Calculated properties

Crystal, Space group, Case, Theory, Remark, Defect formation energy [eV]
LaPd2Al4Si, P4/nmm, "neutral Si vacancy, 32-atom cell, from the pure elements", r²SCAN, -, 2.4
W2TiMoTe8, Pmm2, "neutral Te-on-W antisite (site 1 of 2), 24-atom cell, from the pure elements", HSE06, doubtful: it includes the strain energy of another functional's geometry, 2.9